compound; symmetry; system; theory; remark; result
ZrTiV2Si2; P4mm; on the lattice of ZrTiTa2Si2; HSE06; without LO-TO splitting; ω_max(Γ) 351 cm⁻¹
HfC2O5; P-1; -; r2SCAN+rVV10; -; "mass per unit volume 4.79 g/cm^3; ΔE vs. competing phases 103 meV per atom; cohesive energy Ec 6.67 eV/atom; electronic DOS g(EF) 0.01 per eV per atom"
KZnB3O6; P-1; -; r2SCAN; -; "Bader volume averaged over K sites 19.4 Å3; Bader volume averaged over Zn sites 11.5 Å3; Bader volume averaged over B sites 1.5 Å3; Bader volume averaged over O sites 16.5 Å3"
Zr2AgAl2; P4/mbm; -; r2SCAN; -; electronic DOS at the Fermi energy 0.33 per eV per atom